Computed values

tetragonal AuBr in No. 138, holes by r²SCAN with spin–orbit coupling -> peak relaxation-time-normalized power factor at 300 K 25 ×10¹⁰ W/(m K² s), peak relaxation-time-normalized power factor at 600 K 52 ×10¹⁰ W/(m K² s), peak relaxation-time-normalized power factor at 900 K 75 ×10¹⁰ W/(m K² s)
monoclinic YScGe₂O₇ in No. 5 by DFT (r2SCAN) (remark: signs depend on the cell's orientation) -> electronic part of the linear electro-optic coefficient r43 -0.10 pm/V, electronic part of the linear electro-optic coefficient r32 -0.10 pm/V, electronic part of the linear electro-optic coefficient r61 0.30 pm/V, electronic part of the linear electro-optic coefficient r52 0.18 pm/V, electronic part of the linear electro-optic coefficient r22 0.14 pm/V, electronic part of the linear electro-optic coefficient r63 0.18 pm/V
rhombohedral KLi₆RuO₆ in No. 166 by DFT (r2SCAN) -> average atomic basin volume of potassium from Bader analysis 17.4 Å3, average atomic basin volume of lithium from Bader analysis 2.8 Å3, average atomic basin volume of ruthenium from Bader analysis 10.1 Å3, average atomic basin volume of oxygen from Bader analysis 15.2 Å3
orthorhombic Ba₂CuSi₃ in No. 69 by DFT (r2SCAN) -> shear modulus μ 43.8 GPa, Young's modulus E 105 GPa, ν 0.20, theoretical density 4.63 g/cm^3, hydrostatic bulk modulus 58.4 GPa, universal anisotropy index (5G_V/G_R + K_V/K_R − 6) 0.18